{"compound": "In3AlSbAs3", "space_group": "Amm2, no. 38", "method": "optPBE-vdW", "volume of the unit cell [Å³]": 480.6, "number of atoms in the cell": 16}
{"compound": "La3Pt2Sn4", "space_group": "C2/m", "method": "r2SCAN", "volume of the unit cell [Å³]": 493.4, "number of formula units Z": 2}
{"compound": "BaPtO3", "space_group": "Pm-3m, no. 221", "method": "r2SCAN", "unit cell volume (Z = 1) [Å³]": 67.35, "volume per atom [Å³]": 13.47}
{"compound": "VTe2", "space_group": "P63mc, no. 186", "method": "rVV10", "conventional cell volume (6 atoms) [Å³]": 161.2, "volume per atom [Å³]": 26.86}
{"compound": "NiCu8Au2", "space_group": "C2/m, no. 12", "method": "r2SCAN", "unit cell volume (22 atoms) [Å³]": 275.9, "volume per atom [Å³]": 12.54}
{"compound": "IrF4", "space_group": "Fdd2, no. 43", "method": "PBEsol", "cell volume (40 atoms) [Å³]": 522.9}
{"compound": "R8 Si", "method": "PW91", "volume of the conventional unit cell (hexagonal axes) [Å³]": 438.5, "number of atoms in the cell": 24}
{"compound": "LiInRh4O8", "space_group": "F-43m, no. 216", "method": "r2SCAN", "volume of the conventional unit cell [Å³]": 646.8, "number of atoms in the cell": 56}
{"compound": "Sr2SnO4", "space_group": "P21/c, no. 14", "method": "HSE06", "unit cell volume (Z = 4) [Å³]": 464.0}
{"compound": "Ti5Ni3", "space_group": "P4/mmm, no. 123", "method": "r2SCAN", "unit cell volume (Z = 1) [Å³]": 113.9, "volume per atom [Å³]": 14.24}
{"compound": "VW2N3", "space_group": "R32, no. 155", "method": "LAK", "volume of the unit cell (hexagonal axes) [Å³]": 176.9, "number of atoms in the cell": 18, "volume per atom [Å³]": 9.830}
{"compound": "MgPb3Sn2S6", "space_group": "P3m1, no. 156", "method": "HSE06", "unit-cell volume [Å³]": 292.5, "number of formula units Z": 1}
{"compound": "galena (PbS)", "method": "PBEsol", "volume of the conventional unit cell [Å³]": 208.2, "number of atoms in the cell": 8}
{"compound": "CoCrRhSe4", "space_group": "Cm, no. 8", "method": "PET-OMat-S (machine-learned potential)", "volume of the conventional unit cell (Z = 2) [Å³]": 247.7, "volume per atom [Å³]": 17.70}
{"compound": "TaWS2Se2", "space_group": "P-6m2, no. 187", "method": "PBE+D3(BJ)", "cell volume (Z = 1) [Å³]": 115.5, "volume per atom [Å³]": 19.25}
{"compound": "Pt2Al", "space_group": "I4/mmm, no. 139", "method": "HSE06", "unit-cell volume (6 atoms) [Å³]": 87.12}
{"compound": "RhAl", "space_group": "R-3m, no. 166", "method": "PET-OMat-S (machine-learned potential)", "cell volume (hexagonal axes, Z = 3) [Å³]": 85.45, "volume per atom [Å³]": 14.24}
{"compound": "In3ScN4", "space_group": "P3m1, no. 156", "method": "LDA", "cell volume [Å³]": 117.6, "number of formula units Z": 1, "volume per atom [Å³]": 14.70}
{"compound": "IrAlSi", "space_group": "C2/m, no. 12", "method": "r2SCAN", "unit cell volume (Z = 4) [Å³]": 178.7}
{"compound": "Cu2Sn", "space_group": "Fd-3m, no. 227", "method": "rMS-RPBEl", "cell volume (Z = 8) [Å³]": 368.1}
{"compound": "Cd2ZnTe3", "space_group": "Cmc21, no. 36", "method": "PET-OMat-S (machine-learned potential)", "unit-cell volume [Å³]": 815.3, "number of formula units Z": 4}
{"compound": "C8H10INO", "space_group": "P-1, no. 2", "method": "r2SCAN+D3(BJ)", "cell volume (42 atoms) [Å³]": 430.2}
{"compound": "MoSTe", "space_group": "P-6m2, no. 187", "method": "r2SCAN+rVV10", "cell volume V (Z = 2) [Å³]": 129.5}
{"compound": "Th2MgC2Cl2", "space_group": "R-3m, no. 166", "method": "r2SCAN+rVV10", "unit cell volume (hexagonal axes, 21 atoms) [Å³]": 448.4}
{"compound": "NpCo2", "space_group": "R-3m", "method": "PBEsol", "unit cell volume (hexagonal axes) [Å³]": 233.9, "number of atoms in the cell": 18, "volume per atom [Å³]": 13.00}
{"compound": "Hf2BiAs", "space_group": "R-3m, no. 166", "method": "AM05", "cell volume (hexagonal axes, 12 atoms) [Å³]": 267.8, "volume per atom [Å³]": 22.32}
{"compound": "LaCu2ZnGa", "space_group": "I-4m2, no. 119", "method": "r2SCAN", "volume of the conventional unit cell [Å³]": 182.4, "number of atoms in the cell": 10}
{"compound": "CeFe8Co4", "space_group": "I4/mmm", "method": "r2SCAN", "volume of the conventional unit cell (Z = 2) [Å³]": 338.8, "volume per atom [Å³]": 13.03}
{"compound": "Ga2Sb", "space_group": "P63/mmc, no. 194", "method": "optB86b-vdW", "volume of the conventional unit cell (Z = 2) [Å³]": 133.2}
{"compound": "LaRu2Zn2C", "space_group": "P4/mmm", "method": "HSE12", "unit cell volume (6 atoms) [Å³]": 94.32}
{"compound": "NaCo(CO3)(SO4)", "space_group": "P1, no. 1", "method": "r2SCAN+U", "unit cell volume (22 atoms) [Å³]": 293.9, "volume per atom [Å³]": 13.36}
{"compound": "TaNi4Ag", "space_group": "F-43m, no. 216", "method": "r2SCAN", "unit-cell volume [Å³]": 296.4, "number of atoms in the cell": 24, "volume per atom [Å³]": 12.35}